Computed values

- La₄PSeS₂ (P2/m, no. 10): r2SCAN+rVV10 occupied Se 4p band center relative to the Fermi level -4.27 eV, S 3p PDOS per atom integrated over occupied states 4.5, occupied S 3p band center relative to the Fermi level -4.59 eV
- La₅Ge₂Sb₂ (Cmce, no. 64): r2SCAN+rVV10 occupied Ge 4p band center relative to the Fermi level -1.72 eV, Sb 5s PDOS per atom integrated over occupied states 1.5, occupied Sb 5s band center relative to the Fermi level -9.21 eV, Sb 5p PDOS per atom integrated over occupied states 3.7, occupied Sb 5p band center relative to the Fermi level -2.44 eV
- Sn₄As₃ (R-3m, no. 166): r2SCAN+rVV10 occupied As 4p band center relative to the Fermi level -3.31 eV
- Ag₂SbTeSe₄ (C2/c, no. 15): r²SCAN occupied Te 5s band center relative to the Fermi level -11.23 eV, Te 5p PDOS per atom integrated over occupied states 3.6, occupied Te 5p band center relative to the Fermi level -3.54 eV, Se 4p PDOS per atom integrated over occupied states 4.5, occupied Se 4p band center relative to the Fermi level -3.30 eV